With r2SCAN+D3(BJ), we obtain for gallium(II) sulfide (#12) a unit cell volume (Z = 12) of 522.0 Å³ and a volume per atom of 21.75 Å³.

Calculations on NH4AuI3 (P-1) with r2SCAN+rVV10 yield a cell volume V of 384.3 Å³ and a number of atoms in the cell of 18.

Calculations on Ga$_{4}$As$_{3}$N (#215) with LDA yield a conventional cell volume (8 atoms) of 153.1 Å³.

With Stillinger-Weber (force field), we obtain for Cd$_{7}$Se$_{5}$Te$_{2}$ (#160) a cell volume (hexagonal axes, 42 atoms) of 1234 Å³.

With LDA, we obtain for vacancy-ordered double perovskite Rb2TeCl6 (Fm-3m) a cell volume of 964.4 Å³, a number of atoms in the cell of 36 and a volume per atom of 26.79 Å³.

With PET-OMat-S (machine-learned potential), we obtain for Ca$_{2}$Pt$_{2}$Ga (#12) a conventional cell volume of 216.6 Å³ and a number of formula units Z of 2.

Calculations on ordered In$_{0.25}$Ga$_{0.75}$As$_{0.5}$P$_{0.5}$ (#38) with r2SCAN+D4 yield a volume of the unit cell (16 atoms) of 361.1 Å³ and a volume per atom of 22.57 Å³.

Calculations on CuScW2O8 (P1) with r²SCAN yield a unit cell volume (12 atoms) of 142.2 Å³.

Calculations on CaBi$_{2}$NpO$_{8}$ (#65) with r²SCAN yield a unit cell volume (Z = 2) of 361.4 Å³.

With r2SCAN+D4, we obtain for orthorhombic perovskite samarium orthoferrite a cell volume of 230.8 Å³ and a number of atoms in the cell of 20.

With GGA-PBEsol, we obtain for Ba$_{2}$Mg$_{6}$GaSi$_{2}$ (#8) a unit cell volume of 1129 Å³ and a number of atoms in the cell of 44.

With r2SCAN+SOC, we obtain for V$_{2}$MoW (#47) a unit-cell volume of 57.98 Å³ and a number of formula units Z of 1.

With optB88-vdW, we obtain for HfPtSe$_{2}$Te$_{2}$ (#6) a unit-cell volume of 162.0 Å³ and a number of formula units Z of 1.

With GFN1-xTB (tight binding), we obtain for In$_{3}$AsP$_{2}$ (#9) a cell volume (Z = 4) of 648.4 Å³.

Calculations on CaWO$_{3}$ (#167) with GGA-PBEsol yield a volume of the conventional unit cell (hexagonal axes, Z = 6) of 352.7 Å³.

Calculations on Pb$_{4}$Bi$_{2}$O$_{9}$ (#164) with MACE-MPA-0 (machine-learned potential) yield a unit cell volume of 256.6 Å³ and a number of formula units Z of 1.

Calculations on NaSnN (#186) with LDA yield a unit cell volume (Z = 2) of 101.6 Å³.

With HSE, we obtain for MgSc$_{3}$O (#47) a unit cell volume (Z = 1) of 92.85 Å³.

With PET-OMAD-S (machine-learned potential), we obtain for Ca$_{3}$Al$_{2}$Se$_{6}$ (#146) a volume of the unit cell (hexagonal axes) of 912.8 Å³ and a number of formula units Z of 3.

Calculations on Y$_{2}$GeSiO$_{7}$ (#8) with GGA-PBE yield a unit cell volume (Z = 2) of 305.9 Å³.

With PET-MAD-S 1.6 (machine-learned potential), we obtain for magnesium plumbide (#164) a unit cell volume of 75.14 Å³ and a number of atoms in the cell of 3.

With GGA-PBEsol, we obtain for H$_{2}$CdSnO$_{4}$ (#6) a conventional cell volume of 80.22 Å³ and a number of formula units Z of 1.

With r²SCAN, we obtain for ZrWO4 (P-421m) a volume of the unit cell (Z = 4) of 289.0 Å³.

With optB88-vdW, we obtain for TiPt$_{2}$S$_{2}$Se$_{4}$ (#8) a unit cell volume of 384.9 Å³, a number of formula units Z of 2 and a volume per atom of 21.38 Å³.

With GGA-PBEsol, we obtain for Bi$_{2}$CdS$_{4}$ (#12) a unit cell volume of 670.0 Å³ and a number of formula units Z of 4.

With SevenNet-0 (machine-learned potential), we obtain for TlHPbF$_{6}$ (#1) a cell volume V of 158.5 Å³ and a number of formula units Z of 1.

With HISS, we obtain for Hf$_{3}$VP$_{4}$ (#156) (remark: doubtful) a volume of the conventional unit cell (Z = 1) of 140.6 Å³.

Calculations on BNH2 (P43212) with r2SCAN+D3(BJ) yield a unit cell volume of 439.1 Å³ and a number of atoms in the cell of 48.

Calculations on magnesium thioaluminate (#166) with PET-MAD-S 1.6+D3(BJ) (machine-learned potential) yield a unit cell volume (hexagonal axes) of 426.0 Å³ and a number of formula units Z of 3.

With r²SCAN, we obtain for Sr$_{8}$Ti$_{7}$VN$_{16}$ (#99) a cell volume V (Z = 1) of 460.8 Å³ and a volume per atom of 14.40 Å³.

With HSE, we obtain for Li$_{3}$Ta$_{2}$BiO$_{9}$ (#164) a volume of the conventional unit cell of 188.8 Å³ and a number of atoms in the cell of 15.

Calculations on half-Heusler TiCoAs (#216) with MS1 yield a unit-cell volume (12 atoms) of 171.7 Å³.